Calculations on BaPdIn intermetallic (C2/m) with DFT-r2SCAN yield a ΔE_hull of 0.0 meV per atom, an E_coh of 3.53 eV atom⁻¹, a N(E_F) of 0.56 per eV per atom, a Sommerfeld constant without mass enhancement of 3.93 mJ/(mol K²) and a ρ_calc of 6.74 g cm⁻³.

With DFT-r2SCAN, we obtain for the yttrium nickel silicide YNi₂Si₂ (P4/nmm) a ΔE_hull of 0.0 meV per atom, an E_coh of 5.42 eV atom⁻¹, a N(E_F) of 0.50 per eV per atom, a Sommerfeld constant without mass enhancement of 5.90 mJ/(mol K²) and a ρ_calc of 5.95 g cm⁻³.

Calculations on Ba2Ni2Cu (Immm) with DFT-r2SCAN yield a ΔE_hull of 114 meV per atom, an E_coh of 3.37 eV atom⁻¹, a N(E_F) of 0.42 per eV per atom, a Sommerfeld constant without mass enhancement of 5.00 mJ/(mol K²) and a ρ_calc of 6.42 g cm⁻³.

With DFT-r2SCAN, we obtain for the strontium gold silicide Sr₅Au₂Si₂ (Cmce) a ΔE_hull of 57 meV per atom, an E_coh of 3.38 eV atom⁻¹, a N(E_F) of 0.69 per eV per atom, a Sommerfeld constant without mass enhancement of 14.67 mJ/(mol K²), a ρ_calc of 5.33 g cm⁻³ and a spin-orbit-corrected formation energy per atom of -0.583 eV atom⁻¹.

Calculations on Nb3SnC2 (P63/mmc) with DFT-r2SCAN yield a ΔE_hull of 34 meV per atom, an E_coh of 6.83 eV atom⁻¹, a N(E_F) of 0.48 per eV per atom, a Sommerfeld constant without mass enhancement of 6.72 mJ/(mol K²), a ρ_calc of 8.19 g cm⁻³ and a spin-orbit-corrected formation energy per atom of -0.530 eV atom⁻¹.

With DFT-r2SCAN, we obtain for ScMn₂Al₁₀ intermetallic (Cmcm) a ΔE_hull of 34 meV per atom, an E_coh of 3.83 eV atom⁻¹, a N(E_F) of 0.41 per eV per atom, a Sommerfeld constant without mass enhancement of 12.6 mJ/(mol K²) and a ρ_calc of 3.46 g cm⁻³.

With DFT-r2SCAN, we obtain for RhCu₁₄Zn intermetallic (Amm2) a ΔE_hull of 28 meV per atom, an E_coh of 3.87 eV atom⁻¹, a N(E_F) of 0.36 per eV per atom, a Sommerfeld constant without mass enhancement of 13.6 mJ/(mol K²) and a ρ_calc of 9.35 g cm⁻³.

With DFT-r2SCAN, we obtain for the potassium copper uranium sulfide K₂Cu₃US₅ (Cmcm) a ΔE_hull of 0.0 meV per atom, an E_coh of 4.22 eV atom⁻¹, a N(E_F) of 0.30 per eV per atom, a Sommerfeld constant without mass enhancement of 7.7 mJ/(mol K²), a ρ_calc of 4.58 g cm⁻³ and a spin-orbit-corrected formation energy per atom of -1.168 eV atom⁻¹.